{"formula": "VMg2LaN4", "sg": "Pmn2_1, No. 31", "xc": "DFT-r2SCAN", "remark": "signs depend on the cell's orientation", "piezoelectric strain coefficient (d15) [pC/N]": 2.7, "piezoelectric strain coefficient (d24) [pC/N]": 16.6, "piezoelectric strain coefficient (d31) [pC/N]": 6.7, "piezoelectric strain coefficient (d32) [pC/N]": 1.8, "piezoelectric strain coefficient (d33) [pC/N]": -7.1}